Calculated properties

Within r2SCAN, Cs2NaYBr6 (space group R-3m) is found to have a magnetic moment of 0.00 μB/formula unit. Within r2SCAN, rhombohedral VGa3O6 (space group R3, rhombohedral) is found to have a total moment μ_tot of 0.00 μB per formula unit. Within r2SCAN, PtCo3 (space group Pm-3m) is found to have a magnetic moment per formula unit of 6.25 μB. rhombohedral Ni3TlBiS2 (space group R-3m, rhombohedral) was studied in r2SCAN, where its net moment per formula unit equals 0.00 μB.